At the rev-vdW-DF2 level, the yttrium ruthenium silicide Y2RuSi (Amm2, No. 38) shows a volume of the unit cell of 173.1 Å³, a number of formula units Z of 2 and a volume per atom of 21.64 Å³.